| Crystal | Space group | System | Method | Remark | Result |
|---|---|---|---|---|---|
| Ca$_5$Si$_2$N$_6$ | C2/m, #12 | N self-interstitial ($\mathrm{N_{i}}$) | r²SCAN with HSE06 band edges | further charges may be stable | ZPL of the conduction-band-to-defect transition (initial charge state 0) 2.10 eV; reorganisation energy λ for electron capture by a centre of charge 0 0.97 eV; average vibrational quantum for electron capture by a centre of charge 0 79 meV; lower bound on the electron–phonon coupling strength (Huang–Rhys S) for electron capture at defect charge 0 12.2; classical energy barrier to non-radiative electron capture by the defect in charge state 0 0.33 eV; PL band maximum ħω_max for radiative capture of a CBM electron in charge state 0 1.14 eV |
| Ba$_3$(VO)$_2$(PO$_4$)$_4$ | P$\bar{1}$, #2 | Ba monovacancy ($\mathrm{v_{Ba}}$), atomic position 2i: 0.42, 0.79, 0.41 | r²SCAN with HSE06 band edges | further charges may be stable | ZPL of the conduction-band-to-defect transition (initial charge state -1) 1.74 eV; reorganisation energy λ for electron capture by a centre of charge -1 1.14 eV; average vibrational quantum for electron capture by a centre of charge -1 73 meV; lower bound on the electron–phonon coupling strength (Huang–Rhys S) for electron capture at defect charge -1 15.6; classical energy barrier to non-radiative electron capture by the defect in charge state -1 0.08 eV |